When orthorhombic PtSrO₃ (Cmcm) is calculated with DFT (r2SCAN), the cell volume V (20 atoms) is 250.9 Å³.
When orthorhombic Al₄Pt₂MoTi (Pmmm) is calculated with DFT-PBEsol, the unit cell volume (Z = 1) is 118.3 Å³.
When VAg2 (C2/m) is calculated with DFT-PBEsol, the unit cell volume is 190.5 Å³ and the number of atoms in the cell is 12.
We ran DFT (r2SCAN) on LaTmO2Te (I4mm) and found that its unit-cell volume (10 atoms) is 202.6 Å³ and its volume per atom is 20.26 Å³.
We ran r2SCAN+rVV10 on cotunnite-type SnCl2 (Pnma) and found that its unit-cell volume (12 atoms) is 314.3 Å³.
We ran DFT (r2SCAN) on orthorhombic RhCoAs (Pnma) and found that its unit cell volume (Z = 4) is 155.2 Å³ and its volume per atom is 12.93 Å³.
When InSiTe2S (C2) is calculated with rVV10, the volume of the unit cell (20 atoms) is 583.5 Å³.
When RuNi2Pt3 (Amm2) is calculated with DFT (r2SCAN), the volume of the unit cell is 164.5 Å³ and the number of formula units Z is 2.
When orthorhombic NbNF (Pmn2₁) is calculated with DFT (r2SCAN), the unit cell volume (Z = 2) is 76.57 Å³ and the volume per atom is 12.76 Å³.
When tetragonal Co₂La₂O₃S₂ (I4/mmm) is calculated with DFT (r2SCAN), the unit cell volume is 286.9 Å³ and the number of atoms in the cell is 18.
When wurtzite magnesium sulfide is calculated with AM05, the cell volume is 90.94 Å³ and the number of formula units Z is 2.
We ran DFT-PBEsol on Ag3TlTiS4 (P-43m) and found that its unit cell volume is 221.1 Å³ and its number of atoms in the cell is 9.
We ran DFT (r2SCAN) on Ca2Au3ZnSn4 (P-4m2) and found that its conventional cell volume is 236.5 Å³ and its number of formula units Z is 1.
We ran MACE-MPA-0 (machine-learned potential) on UV2O6 (C2/m) and found that its cell volume is 223.7 Å³ and its number of formula units Z is 2.
When orthorhombic ZrPt₆Pd₂ (Imm2) is calculated with DFT-PBEsol, the unit cell volume is 275.4 Å³ and the number of formula units Z is 2.
We ran DFT-PBEsol on Pd3Cu3Sn2 (Pmm2) and found that its unit cell volume (8 atoms) is 118.8 Å³.
We ran r2SCAN+D3(BJ)-ATM on CaAg3Ga2 (Cmmm) and found that its unit cell volume is 230.3 Å³ and its number of formula units Z is 2.
When rhombohedral magnesium gallate (MgGa₂O₄) (R3m) is calculated with GFN1-xTB (tight binding), the cell volume V (hexagonal axes) is 454.4 Å³, the number of formula units Z is 6 and the volume per atom is 10.82 Å³.
We ran DFT-PBEsol on orthorhombic ZnMgO₂ (Pmm2) and found that its conventional cell volume is 142.5 Å³ and its number of formula units Z is 3.
When monoclinic GaBiSe₃ (P2₁/m) is calculated with hybrid DFT (HSE06), the cell volume V is 314.1 Å³ and the number of atoms in the cell is 10.
We ran DFT-PBEsol on trigonal PbAl₂Fe₃ (P3̄m1) and found that its conventional cell volume is 78.10 Å³, its number of atoms in the cell is 6 and its volume per atom is 13.02 Å³.
We ran DFT-PBEsol on rhombohedral AlScMgO₄ (R3m) and found that its unit-cell volume (hexagonal axes, Z = 3) is 226.0 Å³.
When tetragonal ZnY₂ (I4/mcm) is calculated with MACE-MPA-0 (machine-learned potential), the cell volume V is 320.4 Å³, the number of formula units Z is 4 and the volume per atom is 26.70 Å³.
We ran DFT (r2SCAN) on tetragonal GaAg₂BS₄ (I4̄) and found that its volume of the conventional unit cell (Z = 2) is 300.5 Å³.
When trigonal Pb₂MgSSe₂ (P3̄m1) is calculated with TM, the unit-cell volume is 150.2 Å³ and the number of atoms in the cell is 6.
We ran DFT (r2SCAN) on orthorhombic TaOs₃O₈ (Immm) and found that its cell volume is 264.2 Å³ and its number of atoms in the cell is 24.
When monoclinic Cd₂K₂O₃ (P2₁/c) is calculated with hybrid DFT (HSE06), the cell volume is 257.5 Å³, the number of formula units Z is 2 and the volume per atom is 18.39 Å³.
When rhombohedral Al₃GaO₆ (R3) is calculated with hybrid DFT (HSE06), the unit cell volume (hexagonal axes) is 262.2 Å³ and the number of formula units Z is 3.
We ran vdW-DF-C09 on monoclinic InCu₂ScO₄ (P2/m) and found that its cell volume is 106.4 Å³ and its number of formula units Z is 1.
We ran hybrid DFT (HSE06) on trigonal Cd₆Cs₃Rb₃AsP₅ (P31m) and found that its conventional cell volume is 578.5 Å³, its number of formula units Z is 1 and its volume per atom is 32.14 Å³.
We ran r2SCAN+rVV10 on monoclinic IrZrPtS₅ (P2/m) and found that its unit cell volume is 1560 Å³ and its number of formula units Z is 10.
When orthorhombic RuK₂OF₄ (Pbam) is calculated with DFT (r2SCAN), the volume of the unit cell (Z = 2) is 244.0 Å³.